Calculated properties

Al4AuNiY2 (Amm2, #38)
functional: DFT-r2SCAN
mean Bader charge (Y): 1.60 e
mean Bader charge (Ni): -2.70 e
mean Bader charge (Au): -3.54 e
mean Bader charge (Al): 0.76 e

CsVO3 (Pbcm)
functional: DFT-r2SCAN
mean Bader charge (Cs): 0.90 e
mean Bader charge (V): 2.23 e
mean Bader charge (O): -1.04 e

Co2La4Sn5 (C2/m, #12)
functional: DFT-r2SCAN
mean Bader charge (La): 1.36 e
mean Bader charge (Co): -0.40 e
mean Bader charge (Sn): -0.93 e

La3PtSi3 (Imm2, #44)
functional: DFT-r2SCAN
mean Bader charge (La): 1.39 e
mean Bader charge (Pt): -1.72 e
mean Bader charge (Si): -0.82 e